Computed values

compound	symmetry	functional	remark	result
NiAg3	P4/mmm	SevenNet-l3i5 (machine-learned potential)	doubtful: it relaxed to a cell whose proportions differ from the given one's by over 8%	cell volume V 65.96 Å³; number of formula units Z 1
O5Sc2Sn2	P2_1/c	r²SCAN+rVV10	-	unit cell volume (36 atoms) 555.8 Å³; volume per atom 15.44 Å³
AlH3NO4P	P3	r²SCAN+rVV10	-	unit-cell volume (Z = 1) 114.5 Å³
IrTaY	Imma	DFT-r2SCAN	-	unit cell volume 236.9 Å³; number of formula units Z 4; volume per atom 19.74 Å³
CCl2GaY	R3m	rev-vdW-DF2	-	cell volume (hexagonal axes) 295.7 Å³; number of formula units Z 3
Ho5Sb4Se	I4/m	r²SCAN+rVV10	-	unit-cell volume (Z = 2) 553.2 Å³
SrZrGe2O7	P21/c	DFT-r2SCAN	-	unit cell volume (Z = 4) 627.0 Å³
CaPd2Ti	P4/mmm	DFT-r2SCAN	-	cell volume (Z = 1) 74.56 Å³
BaCuP	P6_3/mmc	DFT-PBE	-	unit cell volume 143.1 Å³; number of atoms in the cell 6; volume per atom 23.85 Å³
Fe6Ge6Re	P6/mmm	PET-OMat-S (machine-learned potential)	-	cell volume V 173.8 Å³; number of formula units Z 1
CN3Ta4	P2/m	DFT-HSE06	-	conventional cell volume 84.70 Å³; number of atoms in the cell 8
ordered Hf0.5Ti0.5O2	I-4m2	DFT-PBEsol	-	unit cell volume (12 atoms) 150.8 Å³; volume per atom 12.56 Å³
GeO6SrTe	P312	HSE06+D3	-	cell volume V (9 atoms) 118.1 Å³
Nb5Ta3	P4/mmm	MACE-MPA-0 (machine-learned potential)	-	volume of the unit cell 146.3 Å³; number of formula units Z 1
GaGeY	P6_3/mmc	r²SCAN+SOC	-	cell volume V 123.1 Å³; number of atoms in the cell 6
ordered Hf0.75Zr0.25O2	I-42m	DFT-r2SCAN	-	unit cell volume 267.6 Å³; number of atoms in the cell 24
NaHg	P4/mmm	DFT-r2SCAN	-	unit-cell volume 49.66 Å³; number of formula units Z 1
NaCu3S2	I-42d	DFT-r2SCAN	-	unit cell volume 822.2 Å³; number of formula units Z 8
MnTe2	Pa-3	LAK	doubtful	cell volume 367.6 Å³; number of atoms in the cell 12; volume per atom 30.63 Å³
fluorite CdF2	Fm-3m	vdW-DF2	-	volume of the conventional unit cell 170.6 Å³; number of formula units Z 4
N2VZr3	Amm2	DFT-r2SCAN	-	unit cell volume 175.6 Å³; number of atoms in the cell 12
MAX-phase AlCHf2	-	DFT-r2SCAN	-	unit cell volume 132.3 Å³; number of formula units Z 2
Fe6AlGe	P4/mmm	DFT (LDA)	-	volume of the unit cell (Z = 1) 89.51 Å³; volume per atom 11.19 Å³
AgBa2HfLiS5	P-1	DFT-PBEsol	-	volume of the unit cell (20 atoms) 459.8 Å³